Computed values

When ε-NiIn in P6/mmm is calculated with r²SCAN, quasi-harmonic to first order, at constant pressure, with the electrons' part, if any, the heat capacity at constant pressure at 300 K by r2SCAN is 49.0 J/(mol K).

We ran r2SCAN meta-GGA on Ca2MgSn2 in P4/mbm and found that its energy above hull is 82 meV/atom, its cohesive energy is 3.09 eV/atom, its states at Fermi level is 0.33 per eV per atom, its unenhanced Sommerfeld coefficient is 3.95 mJ/(mol K²), its density is 3.97 g/cm³ and its formation energy with spin-orbit coupling is -0.609 eV/atom.

When the (0001) surface of Co2In3 in P-3m1 (10.5 Å film) is calculated with PBEsol+DMFT, the electronic heat capacity coefficient γ is 20.360 mJ/(mol K²).

We ran r2SCAN meta-GGA on La4MgZn2Ga in R-3m and found that its energy above hull is 33 meV/atom, its cohesive energy is 3.25 eV/atom, its states at Fermi level is 1.09 per eV per atom, its unenhanced Sommerfeld coefficient is 20.48 mJ/(mol K²) and its density is 5.84 g/cm³.

We ran r2SCAN meta-GGA on RhCu5Au6 in Immm and found that its energy above hull is 37 meV/atom, its cohesive energy is 3.80 eV/atom, its states at Fermi level is 0.39 per eV per atom, its unenhanced Sommerfeld coefficient is 11.0 mJ/(mol K²), its density is 15.05 g/cm³ and its formation energy with spin-orbit coupling is -0.026 eV/atom.

When Ba2Ru4Ge3As in Amm2 is calculated with r2SCAN meta-GGA, the energy above hull is 19 meV/atom, the cohesive energy is 4.96 eV/atom, the states at Fermi level is 0.52 per eV per atom, the unenhanced Sommerfeld coefficient is 12.3 mJ/(mol K²) and the density is 7.61 g/cm³.

When AgAu14Ge in Amm2 is calculated with r2SCAN meta-GGA, the energy above hull is 46 meV/atom, the cohesive energy is 3.39 eV/atom, the states at Fermi level is 0.36 per eV per atom, the unenhanced Sommerfeld coefficient is 13.4 mJ/(mol K²), the density is 17.37 g/cm³ and the formation energy with spin-orbit coupling is 0.032 eV/atom.

We ran r2SCAN meta-GGA on RbAuH4 in C2/c and found that its isochoric heat capacity (50 K) is 40.8 J/(mol K), its isochoric heat capacity (100 K) is 54.6 J/(mol K), its isochoric heat capacity (200 K) is 70.2 J/(mol K), its isochoric heat capacity (298 K) is 82.8 J/(mol K), its isochoric heat capacity (600 K) is 109.8 J/(mol K) and its isochoric heat capacity (1000 K) is 129.0 J/(mol K).

When LuMo6S8 in R-3 is calculated with r2SCAN meta-GGA, the energy above hull is 0.0 meV/atom, the cohesive energy is 5.15 eV/atom, the states at Fermi level is 0.36 per eV per atom, the unenhanced Sommerfeld coefficient is 12.8 mJ/(mol K²) and the density is 6.20 g/cm³.

We ran r2SCAN meta-GGA on Sr2CaPd6PtB2 in R-3m and found that its energy above hull is 19 meV/atom, its cohesive energy is 4.69 eV/atom, its states at Fermi level is 0.17 per eV per atom, its unenhanced Sommerfeld coefficient is 4.7 mJ/(mol K²), its density is 8.62 g/cm³ and its formation energy with spin-orbit coupling is -0.657 eV/atom.

We ran r2SCAN meta-GGA on CaYGa in Cmcm and found that its energy above hull is 56 meV/atom, its cohesive energy is 3.47 eV/atom, its states at Fermi level is 0.64 per eV per atom, its unenhanced Sommerfeld coefficient is 4.56 mJ/(mol K²) and its density is 3.64 g/cm³.

We ran r2SCAN meta-GGA on BaZn3Ga4 in P4/mmm and found that its energy above hull is 87 meV/atom, its cohesive energy is 2.47 eV/atom, its states at Fermi level is 0.36 per eV per atom, its unenhanced Sommerfeld coefficient is 6.88 mJ/(mol K²) and its density is 6.30 g/cm³.